## chalcopyrite GaAlP2, phosphorus self-interstitial, in the growth regime where the defect forms most readily
r2SCAN with HSE06 band edges results
remark: further charges may be stable
formation energy with the Fermi level at midgap: 3.66 eV

## Sr2NdTaO6 (P21/c), Li on Sr's site, in the growth that favours it most
r2SCAN with HSE06 band edges results
formation energy with the Fermi level at midgap: 0.51 eV

## rocksalt ScN, holmium at the scandium position, in the growth regime where the defect forms most readily
r2SCAN with HSE06 band edges results
formation energy with the Fermi level at midgap: 0.53 eV

## CaAl2Si2-type BaCd2As2, hydrogen at an interstitial site, in the growth regime where the defect forms most readily
r2SCAN+rVV10 with HSE06 band edges results
formation energy with the Fermi level at midgap: 1.58 eV

## Bi4SiTe7 (P-3m1), bismuth vacancy defect, 2d position, fractional coordinates 1/3, 2/3, 0.15, growth conditions that best promote this defect
r2SCAN+rVV10 with HSE06 band edges results
remark: further charges may be stable; By its imaginary polar vibration the perfect crystal would distort at 0 K, and these numbers are for the undistorted form
formation energy with the Fermi level at midgap: 0.32 eV

## Sr2CoTaO6 (strontium cobalt tantalum oxide) (Fm-3m), tantalum-on-cobalt antisite, in the growth regime where the defect forms most readily
r2SCAN with HSE06 band edges results
remark: further charges may be stable
formation energy with the Fermi level at midgap: -0.87 eV

## In4Sn3O12 (indium tin oxide) (P1), fluorine at the oxygen position, 1a site (0.08, 0.59, 0.91), most favorable growth conditions for the defect
r2SCAN with HSE06 band edges results
remark: further charges may be stable; Its formation energy is below zero at every Fermi level, so either the crystal takes up this defect in bulk, or a competing phase that would limit it isn't listed
formation energy with the Fermi level at midgap: -1.63 eV

## Ba2ZnBi2 intermetallic (Ibam), bismuth self-interstitial, in the growth regime where the defect forms most readily
r2SCAN+rVV10 with HSE06 band edges results
formation energy with the Fermi level at midgap: 1.69 eV